DFT results

Sr₂MgIn₄Ga₃ (space group P4̄m2) by DFT (r2SCAN) → unscreened Drude plasma frequency ħω_p 4.08 eV, minimum unscreened plasma energy over polarizations 2.24 eV, lowest plasmon energy 11.60 eV, localised surface plasmon Q factor (−ε1/ε2) for 633 nm light 0.10, solar-weighted absorptance of an optically thick sample 39 %, T_lum (film thickness 10 nm) 16 %
V₂Ni₆Ir (space group C2/m) by DFT (r2SCAN) → unscreened Drude plasma frequency ħω_p 2.98 eV, minimum unscreened plasma energy over polarizations 2.74 eV, localised surface plasmon Q factor (−ε1/ε2) for 633 nm light 0.13, solar-weighted absorptance of an optically thick sample 32 %, T_lum (film thickness 10 nm) 9 %, width of the hyperbolic region 0.00 eV
BaAu₃Zn₂ (space group Cmcm) by DFT (r2SCAN) → unscreened Drude plasma frequency ħω_p 3.81 eV, minimum unscreened plasma energy over polarizations 3.12 eV, localised surface plasmon Q factor (−ε1/ε2) for 633 nm light 0.52, solar-weighted absorptance of an optically thick sample 36 %, T_lum (film thickness 10 nm) 29 %, width of the hyperbolic region 0.00 eV
ScNi₂Cu (space group P4/mmm) by DFT (r2SCAN) → unscreened Drude plasma frequency ħω_p 2.80 eV, lowest plasmon energy 14.12 eV, localised surface plasmon Q factor (−ε1/ε2) for 633 nm light 0.09, solar-weighted absorptance of an optically thick sample 38 %, T_lum (film thickness 10 nm) 14 %, width of the hyperbolic region 0.00 eV
antimony arsenide (space group R3m) by r2SCAN+rVV10 → unscreened Drude plasma frequency ħω_p 2.26 eV, lowest plasmon energy 17.10 eV, solar-weighted absorptance of an optically thick sample 36 %, T_lum (film thickness 10 nm) 10 %, width of the hyperbolic region 0.00 eV, average interband ε₂ between 800 and 2500 nm 49
Hf2Co2Ga (space group Immm) by DFT (r2SCAN) → unscreened Drude plasma frequency ħω_p 3.92 eV, minimum unscreened plasma energy over polarizations 2.82 eV, lowest plasmon energy 16.63 eV, localised surface plasmon Q factor (−ε1/ε2) for 633 nm light 0.06, solar-weighted absorptance of an optically thick sample 42 %, T_lum (film thickness 10 nm) 24 %
BaNbRhAs₂ (space group I4̄m2) by DFT (r2SCAN) → unscreened Drude plasma frequency ħω_p 1.95 eV, minimum unscreened plasma energy over polarizations 1.29 eV, lowest plasmon energy 12.37 eV, solar-weighted absorptance of an optically thick sample 58 %, T_lum (film thickness 10 nm) 26 %, width of the hyperbolic region 0.00 eV
SrCaMgGa (space group F4̄3m) by DFT (r2SCAN) → unscreened Drude plasma frequency ħω_p 4.34 eV, lowest plasmon energy 10.38 eV, localised surface plasmon Q factor (−ε1/ε2) for 633 nm light 0.36, solar-weighted absorptance of an optically thick sample 37 %, T_lum (film thickness 10 nm) 26 %, average interband ε₂ between 800 and 2500 nm 28
La4AsTe2Se (space group P2/m) by r2SCAN+rVV10 → unscreened Drude plasma frequency ħω_p 3.09 eV, minimum unscreened plasma energy over polarizations 2.61 eV, lowest plasmon energy 1.69 eV, transparency window width above the plasmon energy 0.00 eV, solar-weighted absorptance of an optically thick sample 57 %, T_lum (film thickness 10 nm) 71 %
EuOsRhSi₂ (space group I4̄m2) by DFT (r2SCAN) → unscreened Drude plasma frequency ħω_p 3.67 eV, minimum unscreened plasma energy over polarizations 3.32 eV, lowest plasmon energy 16.60 eV, solar-weighted absorptance of an optically thick sample 49 %, T_lum (film thickness 10 nm) 30 %, width of the hyperbolic region 0.00 eV
TiMoAuAl (space group Pmmm) by DFT (r2SCAN) → unscreened Drude plasma frequency ħω_p 3.93 eV, minimum unscreened plasma energy over polarizations 3.07 eV, lowest plasmon energy 16.87 eV, localised surface plasmon Q factor (−ε1/ε2) for 633 nm light 0.01, solar-weighted absorptance of an optically thick sample 42 %, T_lum (film thickness 10 nm) 24 %
Hf₃CuC (space group Cmcm) by DFT (r2SCAN) → unscreened Drude plasma frequency ħω_p 2.86 eV, minimum unscreened plasma energy over polarizations 2.42 eV, lowest plasmon energy 18.27 eV, localised surface plasmon Q factor (−ε1/ε2) for 633 nm light 0.25, solar-weighted absorptance of an optically thick sample 46 %, T_lum (film thickness 10 nm) 35 %
MnCoCuZn (space group F4̄3m) by DFT (r2SCAN) → unscreened Drude plasma frequency ħω_p 6.39 eV, lowest plasmon energy 14.39 eV, localised surface plasmon Q factor (−ε1/ε2) for 633 nm light 0.39, solar-weighted absorptance of an optically thick sample 38 %, T_lum (film thickness 10 nm) 29 %, average interband ε₂ between 800 and 2500 nm 15
YGa6Al5 (space group Cmmm) by DFT (r2SCAN) → unscreened Drude plasma frequency ħω_p 7.19 eV, minimum unscreened plasma energy over polarizations 6.82 eV, lowest plasmon energy 14.44 eV, localised surface plasmon Q factor (−ε1/ε2) for 633 nm light 1.1, solar-weighted absorptance of an optically thick sample 16 %, T_lum (film thickness 10 nm) 8 %
Y₂ScAl₂ (space group P4/mbm) by DFT (r2SCAN) → unscreened Drude plasma frequency ħω_p 2.17 eV, minimum unscreened plasma energy over polarizations 2.02 eV, lowest plasmon energy 13.02 eV, localised surface plasmon Q factor (−ε1/ε2) for 633 nm light 0.42, solar-weighted absorptance of an optically thick sample 43 %, T_lum (film thickness 10 nm) 42 %
Pt7Sn3 (space group C2/m) by DFT (r2SCAN) → unscreened Drude plasma frequency ħω_p 2.46 eV, minimum unscreened plasma energy over polarizations 2.13 eV, lowest plasmon energy 18.40 eV, solar-weighted absorptance of an optically thick sample 41 %, T_lum (film thickness 10 nm) 15 %, width of the hyperbolic region 0.00 eV